Formula & Space group & System & Method & Remark & Result \\
\hline
Pt2TeSe3 & C2/m & - & r2SCAN+rVV10 & - & energy above hull (E$_{hull}$) 34 meV/atom; cohesive energy E$_c$ 4.21 eV/atom; theoretical density 8.62 g/cm3; heat of formation with spin-orbit effects included -0.393 eV/atom \\
Al$_2$In$_3$P$_3$Sb$_2$ & Imm2, no. 44 & - & GGA-PBEsol & - & atomic volume 26.6 Å³/atom \\
magnesium hexafluoroantimonate & C2, no. 5 & - & r2SCAN+rVV10 & - & elastic tensor component C$_{44}$ 11.0 GPa; elastic tensor component C$_{55}$ 18.4 GPa; elastic tensor component C$_{66}$ 23.2 GPa; elastic tensor component C$_{15}$ 2.4 GPa; elastic tensor component C$_{25}$ -2.6 GPa; elastic tensor component C$_{35}$ 0.8 GPa \\
GaPd$_2$La & R$\bar{3}$m, no. 166 & - & WC & doubtful: it includes the strain energy of another functional's geometry & enthalpy of formation -0.82 eV/atom \\
SrNb2O6 & Pbam & - & r²SCAN & - & electron Fröhlich coupling constant 2.70; electron-polaron binding energy E$_b$ 200 meV; electron polaron mass 1.6 m_e; effective longitudinal optical phonon frequency 74 meV \\
Sr3CaN2Cl2 & Cm & - & r²SCAN & - & average Sr Bader charge 1.44 e; average Ca Bader charge 1.46 e; average N Bader charge -2.02 e; average Cl Bader charge -0.87 e \\
N$_2$H$_8$NaInF$_6$ & Fm$\bar{3}$m, no. 225 & hole-type charge carriers & r2SCAN with spin–orbit coupling & The holes are so heavy that they may hop rather than move in bands, which the calculation assumes & Seebeck coefficient at 600 K and a carrier concentration of 1e+18 cm⁻³ 933 μV/K; Seebeck coefficient at 600 K and a carrier concentration of 1e+19 cm⁻³ 735 μV/K; Seebeck coefficient at 600 K and a carrier concentration of 1e+20 cm⁻³ 537 μV/K; Seebeck coefficient at 600 K and a carrier concentration of 1e+21 cm⁻³ 338 μV/K \\
PdFeLaSi$_2$ & I$\bar{4}$m2, no. 119 & - & r²SCAN & - & ρλ figure of merit along the worst transport axis 33.2 ×10⁻¹⁶ Ω m² \\
CuPt$_2$Co & R$\bar{3}$m, no. 166 & - & r²SCAN & - & mean Bader basin volume V$_{Bader}$ of Co 10.6 Å3; mean Bader basin volume V$_{Bader}$ of Pt 16.3 Å3; mean Bader basin volume V$_{Bader}$ of Cu 11.1 Å3 \\
PbNa$_6$Br$_8$ & Fm$\bar{3}$m, no. 225 & - & r2SCAN+rVV10 & - & elastic tensor component C$_{11}$ 42.9 GPa; elastic tensor component C$_{12}$ 8.7 GPa; elastic tensor component C$_{44}$ 9.4 GPa \\
V$_2$AgF$_{12}$ & P$\bar{1}$, no. 2 & - & r2SCAN+rVV10 & - & shear modulus μ 10.3 GPa; E 26.7 GPa; Poisson's ratio σ 0.30; theoretical density 3.79 g/cm3; bulk modulus B 21.7 GPa; A$_U$ 2.2 \\
1T-tantalum disulfide & - & (0001) biaxial strain, ε = +1.2% & LDA & - & lowest Γ-point phonon frequency excluding acoustic modes (imaginary reported as negative) 223.5 cm-1 \\
NiEuH$_3$ & Pm$\bar{3}$m, no. 221 & - & r²SCAN & - & μ_Eu 6.65 μB \\
CH$_5$ClN$_6$ & P2$_1$/c, no. 14 & - & r2SCAN with spin–orbit coupling & - & valence-band spin-splitting energy 0.00 meV; spin-splitting coefficient α$_{VB}$ 0.00 eV Å; spin splitting Δ$_{CB}$ 0.00 meV; spin-splitting parameter α of the conduction band 0.00 eV Å \\
Cd$_5$Mg$_3$Se$_{16}$ & P1, no. 1 & temperature: 600, bands: hse06, carriers: holes, doping: 19 & AMSET without the carriers' screening of phonons (r2SCAN's bands fitted to HSE06's, with spin-orbit coupling) & - & μ$_p$ at 600 K from AMSET 13 cm²/(V s); hole drift mobility along the second-best axis at T = 600 K from AMSET 12 cm²/(V s); relative contribution of polar optical phonons to hole scattering in the pure crystal at 600 K 98 %; inverse hole lifetime due to polar phonons in the impurity-free crystal at 600 K 196.6 per ps; AMSET-calculated mobility at 600 K for a hole concentration of 10¹⁹ cm⁻³ 12 cm²/(V s); AMSET electrical conductivity at 600 K for a hole concentration of 10¹⁹ cm⁻³ 20 S/cm \\
SnZnCu$_2$Te$_2$Se$_2$ & C2, no. 5 & - & HSE & - & valence-band N$_v$*K* at the HSE06 level 0.9; m$_h$* in the lightest direction (HSE06) 0.40 m_e; largest principal hole effective mass (HSE06) 0.81 m_e; smallest HSE06-calculated vertical energy distance from the hole band to the next band near the VB edge 0.05 eV; assured HSE06 complexity factor for holes 0.9; assured valence-band density of states effective mass at the HSE06 level 0.52 m_e \\
Hf2ZrPt4Sb4 & I-42m & O on Sb's site, site 4c at 0 0.5 0 & r2SCAN with HSE06 band edges & further charges may be stable & zero-phonon line for electron capture in charge state 0 0.79 eV; Franck-Condon shift d$_{FC}$ for capture of an electron by a center of charge 0 0.05 eV; luminescence peak if a centre of charge 0 captures an electron radiatively 0.74 eV; emission linewidth at 300 K for electron capture by the 0 charge state 0.11 eV \\
SrPtAg & P21/c & - & r²SCAN & - & N(E$_F$) 0.25 per eV per atom \\
InPd$_2$Zn & Fm$\bar{3}$m, no. 225 & - & HISS & - & lowest Γ-point phonon frequency excluding acoustic modes (imaginary reported as negative) 116.5 cm-1 \\
RuHfCu$_2$S$_5$ & P6$_3$/mmc, no. 194 & - & r2SCAN+rVV10 & - & enthalpy of formation -0.67 eV/atom \\
geikielite (magnesium titanate) & - & - & MPB, on r2SCAN with the gap of HSE06 & - & shortest anomalous-dispersion wavelength λ$_{min}$ of a waveguide 628 nm \\
wurtzite cadmium selenide & - & - & r2SCAN+rVV10 and r2SCAN & - & electron Fröhlich coupling constant 0.379; electron-polaron binding energy E$_b$ 9.7 meV; electron polaron mass 0.10 m_e; Fröhlich coupling constant α for holes 1.01; binding energy E$_{pol}$ of a hole polaron 26 meV; effective longitudinal optical phonon frequency 26 meV \\
YAgSe2 & P212121 & interstitial Ag, in the growth that favours it most & r2SCAN with HSE06 band edges & - & charge-state +1 formation energy (E$_F$ at the VB maximum) -0.35 eV; charge-state 0 formation energy (E$_F$ at the VB maximum) 1.65 eV; charge-state -1 formation energy (E$_F$ at the VB maximum) 3.83 eV \\
omeiite (OsAs2) & Pnnm & - & LAK & - & enthalpy of formation -0.24 eV/atom \\